r2SCAN predicts that monoclinic Ag2AlBa8 (Cm, #8) has a V_zz(Ag) of -6.52 ×10²¹ V/m², an EFG asymmetry parameter η at the Ag site of 0.59, a V_zz(Al) of 1.82 ×10²¹ V/m², an EFG asymmetry parameter η at the Al site of 0.02, an absolute value of eQV_zz/h at the aluminum nucleus of 6.44 MHz and a highest NQR transition frequency for Al of 1.93 MHz.

r²SCAN+rVV10 gives orthorhombic MnTe2Ti (Pnnm, #58) an atomic volume of 23.7 A^3/atom.

optB88-vdW predicts that tetragonal N2SrTi (I-42d, #122) has a formation energy of -1.56 eV/atom.

r2SCAN gives tetragonal Hf2Ir2Y (I4/mmm, #139) a V_zz(Y) of 4.30 ×10²¹ V/m², an EFG asymmetry parameter η at the Y site of 0.00, a V_zz(Hf) of 15.6 ×10²¹ V/m², an EFG asymmetry parameter η at the Hf site of 0.00, an absolute value of eQV_zz/h at the hafnium nucleus of 1274 MHz and a highest NQR transition frequency for Hf of 273 MHz.

r2SCAN predicts that trigonal CCa2F2N2 (P-3m1, #164) (at 300 K) has a phononic part of the thermal conductivity for heat flow along the crystallographic a axis of 8.4 W m⁻¹ K⁻¹, a lattice thermal conductivity along [010] of 8.4 W m⁻¹ K⁻¹ and a lattice thermal conductivity κ_l in the c direction of 4.8 W m⁻¹ K⁻¹.

PBEsol gives orthorhombic SiO2 (silica) (Pnma, #62) a lowest Γ-point phonon frequency excluding acoustic modes (imaginary reported as negative) of 95.83 cm⁻¹, a relative permittivity ε_r (electronic contribution, averaged over directions) of 3.291 and a long-wavelength refractive index n_∞ averaged over polarisation directions of 1.814. Experimentally, SiO2 (amorphous) has an electronic permittivity of 2.15 (high-frequency dielectric constant). Experimentally, SiO2 (quartz, P3121) has a refractive index of 1.54 (at 633 nm).

r²SCAN+U predicts that tetragonal FeO4SnZn (P4_122, #91) has an energy above the convex hull of 0.0 meV/atom, a density ρ of 6.14 g/cm^3 and a SOC-corrected formation energy of -1.747 eV/atom.

r²SCAN+rVV10 shifted to the HSE06 gap predicts that monoclinic Ca2LiScTe4 (P2/m, #10) has a calculated absorption onset relative to the band gap of 0.65 eV, a threshold energy for direct absorption of 10 per micrometer of 2.52 eV, a 589 nm absorption coefficient due to k-conserving transitions of 0.74 per μm and a photovoltaic efficiency limit of a 0.5 μm film from direct optical transitions of 18.8 %.